DFT results

DFT (r2SCAN) gives La2NiAl4Ge2 (101) [I4/mmm, No. 139] (t_film = 4.1 Å) a mean density of states in a window of roughly ±0.2 eV centred on E_F of 0.891 states/eV per atom.
DFT (r2SCAN) gives NpIr2Si2 [P4/nmm, No. 129] (uniaxial strain ε = +0.75% along [001]) (remark: not the ground state) a mean density of states in a window of roughly ±0.2 eV centred on E_F of 0.764 states/eV per atom, a spin polarization around the Fermi energy of 43.30 %, a maximum spin magnetic moment on a single atom of 3.474 μB, a strain energy of 0.658 meV/atom and a σ_uniaxial (tensile > 0) of 1.638 GPa.
optB88-vdW predicts that TaW2S4 [C2/m, No. 12] has a mean density of states in a window of roughly ±0.2 eV centred on E_F of 0.403 states/eV per atom.
AM05 gives SbRh3 [Pm-3m, No. 221] (in the VRh3 lattice) a mean density of states in a window of roughly ±0.2 eV centred on E_F of 0.549 states/eV per atom and a ⟨v_F⟩ of 3.558 10⁵ m/s.
hybrid DFT (HSE06) gives CrB-type ScGa (100) (t_film = 7.9 Å) a mean density of states in a window of roughly ±0.2 eV centred on E_F of 0.727 states/eV per atom.
DFT-PBEsol gives AgCu [R-3m, No. 166] (uniaxial strain ε = +1.5% along [0001]) a mean density of states in a window of roughly ±0.2 eV centred on E_F of 0.285 states/eV per atom, a ⟨v_F⟩ of 12.19 10⁵ m/s, a strain energy of 1.893 meV/atom and a σ_uniaxial (tensile > 0) of 2.748 GPa.
hybrid DFT (HSE06) gives Y3Rh2In [P4/mmm] a mean density of states in a window of roughly ±0.2 eV centred on E_F of 0.299 states/eV per atom.
DFT-PBEsol gives W3Si4 [I4/mmm, No. 139] a mean density of states in a window of roughly ±0.2 eV centred on E_F of 0.166 states/eV per atom, a Voigt–Reuss–Hill shear modulus of 189.4 GPa, a polycrystalline Young's modulus (Hill) of 452.0 GPa, an elastic stiffness constant C11 of 412.1 GPa, an elastic stiffness constant C12 of 163.8 GPa and an elastic stiffness constant C13 of 140.6 GPa.